PET-OMAD-S+D3(BJ) (machine-learned potential) predicts that Sr<sub>4</sub>Br<sub>7</sub>Cl (space group No. 6) has a volume of 31 Å3/atom. PBEsol predicts that Sc<sub>3</sub>Ti<sub>5</sub>P<sub>8</sub> (space group No. 166) has a volume of 16 Å3/atom. AM05 predicts that Sc<sub>3</sub>Mn<sub>2</sub>Zn (space group No. 123) has a volume of 17 Å3/atom. r2SCAN gives PbSc<sub>3</sub>(BO<sub>3</sub>)<sub>4</sub> (space group No. 155) a volume of 11 Å3/atom. Hartree-Fock gives MgHgZnSe<sub>3</sub> (space group No. 156) a volume of 28 Å3/atom. HSE06 predicts that CaTiIrGa (space group No. 216) has a volume of 17 Å3/atom. r2SCAN predicts that NiIr<sub>3</sub> (space group No. 221) has a volume of 14 Å3/atom. PET-OMat-S (machine-learned potential) gives Cd<sub>6</sub>Sn<sub>2</sub>S<sub>4</sub>TeSe<sub>3</sub> (space group No. 42) a volume of 24 Å3/atom. r2SCAN predicts that Mg3N2 (space group P63/mmc) (no spin) has a volume of 13 Å3/atom. PET-OMAD-S (machine-learned potential) predicts that Co<sub>2</sub>AlSn<sub>2</sub> (space group No. 164) has a volume of 16 Å3/atom. r2SCAN predicts that Hf<sub>2</sub>CoNi (space group No. 225) has a volume of 16 Å3/atom. r2SCAN+rVV10 predicts that CsAmTe<sub>4</sub> (space group No. 125) has a volume of 38 Å3/atom.